Computed values

[DFT (r2SCAN)] K₃NpO₄(OH)₂·2H₂O (space group #14), T = 300 K: 100 × F_cubic/F_harmonic at classical thermal displacements = 19
[r2SCAN+rVV10] molybdenum digermanide (101) [Pnma] deposited on FeNi₃ (100) [Pm3̄m]: ideal work of separation (W_sep) = 3.89 J/m^2, minimum interfacial distance = 2.34 Å, Φ(MoGe₂) − Φ(FeNi₃) = -0.14 eV
[r2SCAN shifted to the HSE06 gap] CsTb(CO₃)₂ (space group #15): refractive index (589 nm, 20° from c) = 1.63, refractive index for 589 nm light polarised parallel to the b-axis = 1.69, n (λ = 589 nm, E at 41° to a) = 1.73
[DFT (r2SCAN)] Sc₂PtGa₃ (space group #156): stiffness coefficient c11 = 181 GPa, stiffness coefficient c12 = 98.9 GPa, stiffness coefficient c13 = 74.0 GPa, stiffness coefficient c33 = 96.4 GPa, stiffness coefficient c44 = 62.6 GPa, stiffness coefficient c14 = -2.6 GPa
[r2SCAN+U] mullite-type Bi₂Fe₄O₉: ω_max = 830 cm⁻¹, maximum ω_LO(Γ) = 830 cm⁻¹, average phonon frequency = 331 cm⁻¹, Debye temperature θ_D from the average phonon frequency = 636 K, widest phononic band gap = 70 cm⁻¹, zero-point energy (ZPE) = 61.6 meV per atom
[DFT (r2SCAN)] KAg2PSeS3 (space group Cm): heat of formation = -0.56 eV/atom
[r2SCAN + spin-orbit coupling] NiIr₄CuGa₂ (space group #123): spin-only magnetisation = 0.24 T
[r2SCAN+rVV10 with HSE06 band edges] Mg₂Ga₂SeS₄ (space group #164), gallium-site vacancy (remark: further charges may be stable): zero-phonon line for electron capture in charge state -2 = 0.42 eV, reorganization energy for electron capture by the q = -2 defect = 0.51 eV, mean phonon energy ħω for electron capture at q = -2 = 29 meV, lower bound on the electron–phonon coupling strength (Huang–Rhys S) for electron capture at defect charge -2 = 17.7, classical barrier for nonradiative electron capture in the -2 charge state = 0.00 eV
[DFT (r2SCAN)] Ti₅MnIr₄ (space group #123): interband imaginary permittivity ε″ at 0.5 eV = 67, interband imaginary permittivity ε″ at 0.75 eV = 54, interband imaginary permittivity ε″ at 1 eV = 31, interband imaginary permittivity ε″ at 1.25 eV = 27, interband imaginary permittivity ε″ at 1.5 eV = 28, interband imaginary permittivity ε″ at 2 eV = 30
[DFT (r2SCAN)] NbRh (space group Pmma): interband imaginary permittivity ε″ at 3 eV = 22, interband imaginary permittivity ε″ at 5 eV = 13
[DFT (r2SCAN)] Ti₃Rh₅ (space group #65): theoretical band gap = 0.00 eV
[DFT (PBEsol)] In₄Al₂AsBi₅ (space group #156): G_VRH = 18.62 GPa, polycrystalline Young's modulus (Hill) = 48.41 GPa, elastic stiffness constant C11 = 68.92 GPa, elastic stiffness constant C12 = 26.97 GPa, elastic stiffness constant C13 = 24.36 GPa, elastic stiffness constant C33 = 73.68 GPa
[r2SCAN with HSE06 band edges] P₄ON₆ (space group #58), oxygen-on-nitrogen antisite defect, Wyck. 8h, x/a = 0.18, y/b = 0.88, z/c = 0.3, μ_i fixed by equilibrium with the decomposition phases: ΔH_f (E_F = E_VBM + E_g/2) = 1.20 eV
[DFT (r2SCAN)] Ca₂Mg(CO₃)₃ (space group #159): V/N = 11.2 A^3/atom
[DFT (r2SCAN)] CaRh₂PdC (space group #123): worst-axis ρ_0λ = 40.8 ×10⁻¹⁶ Ω m²
[r2SCAN+rVV10] Sr2Pd2Bi (space group Immm): lightness (L*) = 76, redness (a*) = -5, color parameter b* = 9, chroma (C*_ab) = 10